DFT results

According to MACE-MPA-0 (machine-learned potential), SrInB₂O₆ in R-3, No. 148 has a volume of the conventional unit cell (hexagonal axes, 30 atoms) of 391.5 Å³ and a volume per atom of 13.05 Å³.
At the DFT (r2SCAN) level, rhombohedral Ba₂BiSbO₆ shows a volume of the conventional unit cell (hexagonal axes) of 471.6 Å³ and a number of atoms in the cell of 30.
At the DFT-PBE level, La₆Ni₆P₁₇ in I-43m, No. 217 shows a volume of the conventional unit cell (Z = 2) of 1057 Å³.
According to DFT (r2SCAN), cubic KTO has a volume of the conventional unit cell (Z = 1) of 63.55 Å³.
According to DFT (r2SCAN), BaCa2Hg4 in Immm has a volume of the conventional unit cell of 416.0 Å³ and a number of atoms in the cell of 14.
According to DFT (r2SCAN), Na₂Mn₂SnS₆ in C2/m, No. 12 has a volume of the conventional unit cell of 466.6 Å³ and a number of atoms in the cell of 22.
At the MS-PBEl level, K4Pt2Te3Se in Cm shows a volume of the conventional unit cell of 656.5 Å³ and a number of atoms in the cell of 20.
At the DFT-PBEsol level, magnesium fluorosilicate in R-3, No. 148 shows a volume of the conventional unit cell (hexagonal axes) of 279.4 Å³ and a number of formula units Z of 3.